Simulation summary

DFT-r2SCAN run on Hf3Ni4Bi2Sb2 in I-42m finished: elastic constant (C11) = 211 GPa, elastic constant (C12) = 69.4 GPa, elastic constant (C13) = 66.3 GPa, elastic constant (C33) = 202 GPa, elastic constant (C44) = 59.8 GPa, elastic constant (C66) = 67.6 GPa
DFT-r2SCAN run on TiNbPt2 in Cmmm, #65 finished: elastic constant (C11) = 394 GPa, elastic constant (C12) = 157 GPa, elastic constant (C13) = 92.1 GPa, elastic constant (C22) = 406 GPa, elastic constant (C23) = 162 GPa, elastic constant (C33) = 427 GPa
DFT-r2SCAN run on La2TiVS6 in P21/c, #14 finished: elastic constant (C46) = 0.4 GPa
r2SCAN+U run on Sr2LuWO6 in C2/m finished: elastic constant (C44) = 53.8 GPa, elastic constant (C55) = 98.2 GPa, elastic constant (C66) = 40.4 GPa, elastic constant (C15) = 22.4 GPa, elastic constant (C25) = -28.2 GPa, elastic constant (C35) = -19.7 GPa
DFT-r2SCAN run on Ni8Ir2Zn in C2/m, #12 finished: elastic constant (C44) = 146 GPa, elastic constant (C55) = 65.7 GPa, elastic constant (C66) = 138 GPa, elastic constant (C15) = -28.7 GPa, elastic constant (C25) = 0.7 GPa, elastic constant (C35) = 15.0 GPa
DFT-r2SCAN run on CoSi3P3 in P21, #4 finished: elastic constant (C11) = 291 GPa, elastic constant (C12) = 27.5 GPa, elastic constant (C13) = 61.2 GPa, elastic constant (C22) = 301 GPa, elastic constant (C23) = 36.8 GPa, elastic constant (C33) = 299 GPa
DFT-r2SCAN run on FeRuRh2 in P4/mmm finished: elastic constant (C11) = 484 GPa, elastic constant (C12) = 99.6 GPa, elastic constant (C13) = 186 GPa, elastic constant (C33) = 395 GPa, elastic constant (C44) = 168 GPa, elastic constant (C66) = 113 GPa
DFT-r2SCAN run on AgMgPO4 in P-1 finished: elastic constant (C24) = 13.5 GPa, elastic constant (C25) = -4.1 GPa, elastic constant (C26) = 5.5 GPa, elastic constant (C34) = 18.4 GPa, elastic constant (C35) = -2.2 GPa, elastic constant (C36) = -0.9 GPa
r2SCAN+rVV10 run on C8H6BrCl3O in P-1, #2 finished: elastic constant (C24) = -2.7 GPa, elastic constant (C25) = 0.1 GPa, elastic constant (C26) = -1.0 GPa, elastic constant (C34) = 2.2 GPa, elastic constant (C35) = -0.8 GPa, elastic constant (C36) = -1.3 GPa
r2SCAN+U+rVV10 and PBEsol+U run on V3WSe8 in Cm, #8 finished: elastic constant (C11) = 40.9 GPa, elastic constant (C12) = 13.0 GPa, elastic constant (C13) = 13.0 GPa, elastic constant (C22) = 136 GPa, elastic constant (C23) = 35.5 GPa, elastic constant (C33) = 133 GPa
DFT-r2SCAN run on InAs3 in R-3m finished: elastic constant (C11) = 106 GPa, elastic constant (C12) = 43.3 GPa, elastic constant (C13) = 25.8 GPa, elastic constant (C33) = 61.3 GPa, elastic constant (C44) = 12.3 GPa, elastic constant (C14) = -0.2 GPa
DFT-r2SCAN run on Rh3In2Sn2 in R-3m, #166 finished: elastic constant (C11) = 209 GPa, elastic constant (C12) = 106 GPa, elastic constant (C13) = 99.9 GPa, elastic constant (C33) = 190 GPa, elastic constant (C44) = 55.6 GPa, elastic constant (C14) = 11.3 GPa
DFT-r2SCAN run on Mg2In3Sn4 in C2/m finished: elastic constant (C11) = 71.5 GPa, elastic constant (C12) = 22.8 GPa, elastic constant (C13) = 29.5 GPa, elastic constant (C22) = 57.2 GPa, elastic constant (C23) = 33.9 GPa, elastic constant (C33) = 34.4 GPa
DFT-r2SCAN run on Ba3Pt4Sn4 in I-43m finished: elastic constant (C11) = 117 GPa, elastic constant (C12) = 53.1 GPa, elastic constant (C44) = 6.8 GPa
DFT-r2SCAN run on LaYRh2B2N2 in P4mm finished: elastic constant (C11) = 252 GPa, elastic constant (C12) = 137 GPa, elastic constant (C13) = 150 GPa, elastic constant (C33) = 317 GPa, elastic constant (C44) = 79.3 GPa, elastic constant (C66) = 117 GPa
r2SCAN+rVV10 run on TlBiPo2 in R-3m finished: elastic constant (C11) = 64.3 GPa, elastic constant (C12) = 16.6 GPa, elastic constant (C13) = 25.5 GPa, elastic constant (C33) = 41.6 GPa, elastic constant (C44) = 30.2 GPa, elastic constant (C14) = 16.8 GPa
r2SCAN+rVV10 run on CaSn2GeTe4 in P2/m finished: elastic constant (C44) = 46.1 GPa, elastic constant (C55) = 45.9 GPa, elastic constant (C66) = 31.7 GPa, elastic constant (C15) = -19.6 GPa, elastic constant (C25) = 19.1 GPa, elastic constant (C35) = 1.3 GPa
DFT-r2SCAN run on Y2Ni3Ge2 in C2/m finished: elastic constant (C44) = 62.5 GPa, elastic constant (C55) = 42.4 GPa, elastic constant (C66) = 55.0 GPa, elastic constant (C15) = -1.8 GPa, elastic constant (C25) = -18.1 GPa, elastic constant (C35) = 13.0 GPa
DFT-r2SCAN run on Sr3Ag2O5 in Immm finished: elastic constant (C44) = 76.7 GPa, elastic constant (C55) = 29.8 GPa, elastic constant (C66) = 27.6 GPa
DFT-r2SCAN run on Dy4B4O11F2 in C2/c finished: elastic constant (C46) = 2.4 GPa
DFT-r2SCAN run on CaCuIn5 in P4/mmm finished: elastic constant (C11) = 84.7 GPa, elastic constant (C12) = 31.2 GPa, elastic constant (C13) = 39.5 GPa, elastic constant (C33) = 74.4 GPa, elastic constant (C44) = 7.5 GPa, elastic constant (C66) = 26.6 GPa
DFT-r2SCAN run on ilmenite zinc metastannate finished: elastic constant (C11) = 311 GPa, elastic constant (C12) = 156 GPa, elastic constant (C13) = 101 GPa, elastic constant (C33) = 228 GPa, elastic constant (C44) = 29.4 GPa, elastic constant (C14) = 17.8 GPa
DFT-r2SCAN run on Y2ScAlO6 in P21/c, #14 finished: elastic constant (C46) = 9.1 GPa
DFT-r2SCAN run on AuGe12Si16P3 in P1, #1 finished: elastic constant (C44) = 55.2 GPa, elastic constant (C55) = 63.2 GPa, elastic constant (C66) = 54.5 GPa, elastic constant (C14) = -1.8 GPa, elastic constant (C15) = -3.1 GPa, elastic constant (C16) = -12.8 GPa